At the r2SCAN level, Ru4TaTi3 (space group Pmmm) shows an elastic stiffness C44 of 158 GPa, an elastic stiffness C55 of 98.8 GPa and an elastic stiffness C66 of 99.0 GPa. According to r2SCAN, ScYSe2 (space group R-3m) has a mean Bader atomic volume of yttrium of 15.9 Å^3, a mean Bader atomic volume of scandium of 11.8 Å^3 and a mean Bader atomic volume of selenium of 30.3 Å^3. At the PBEsol level, SnCuCa2BaSiO8 (space group P3) shows a V/N of 13.3 Å³/atom. According to r2SCAN+rVV10 with HSE06 band edges, BaAl2O4 (0001) on a hexagonal MoTe2 (0001) substrate has a valence band offset (BaAl2O4 relative to MoTe2) of -1.82 eV and a conduction band offset (BaAl2O4 relative to MoTe2) of 2.61 eV. At the r2SCAN level, Sr3(BO3)2 (space group R-3c) (at 300 K) shows a κ-weighted median phonon speed of 2.0 km s⁻¹. According to HISS, Al3CoTi2 (space group P4/mmm) has a V/N of 14.3 Å³/atom. According to r2SCAN, AgCu5Y6 (space group Cmmm) has a spectral width of the indefinite-permittivity range of 0.00 eV and an average interband ε₂ between 800 and 2500 nm of 29. According to r2SCAN, In3Zr5Sc (space group P6_3/mcm) has a net magnetization of 0.13 μ_B/atom. At the PBEsol level, BaCaRuInO6 (space group F-43m) (on the lattice of BaCaRuAlO6) (remark: doubtful: the gap is so narrow that the bands may be crossed or inverted) shows a calculated bandgap energy of 0.07 eV. At the r2SCAN level, Cr7V (space group I4/mmm) shows an incompressibility of 117 GPa. At the HSE06 level, a F-for-O substitution (FO) in Zn(NH3)CO3 (space group Pna2_1) (site 4a at 0.22 0.97 0.17) shows a (+/−) CTL above the VBM of 3.36 eV and a (+/−) CTL below the CBM of 2.44 eV. At the r2SCAN and HSE06 level, CrAl3S6 (space group R3) (remark: signs depend on the cell's orientation) shows a piezoelectric strain coefficient d11 of -0.4 pC/N, a piezoelectric strain coefficient d14 of -0.9 pC/N, a piezoelectric strain coefficient d15 of 2.6 pC/N, a piezoelectric strain coefficient d22 of -0.1 pC/N, a piezoelectric strain coefficient d31 of 0.3 pC/N and a piezoelectric strain coefficient d33 of -0.9 pC/N. According to r2SCAN, ullmannite-type IrBiTe (remark: signs depend on the cell's orientation) has a piezoelectric modulus e14 of -0.14 C/m². At the r2SCAN+rVV10 level, Tl2SbAsO6 (space group R3) shows a crystal density of 7.13 g/cc, an energy relative to competing phases of 13 meV/atom and an E_coh per atom of 4.11 eV per atom. According to r2SCAN, AuCaSb (space group P6_3mc) has an elastic stiffness C11 of 138 GPa, an elastic stiffness C12 of 73.0 GPa, an elastic stiffness C13 of 24.3 GPa, an elastic stiffness C33 of 39.8 GPa and an elastic stiffness C44 of 27.8 GPa. At the r2SCAN with HSE06 band edges level, a Li-for-Mg substitution (LiMg) in forsterite (Mg2SiO4) (space group Pnma) (site 4a at 0 0 0) (remark: further charges may be stable) shows a no. of unpaired e⁻ (charge 0) of 1 and a no. of unpaired e⁻ (charge -1) of 0.00.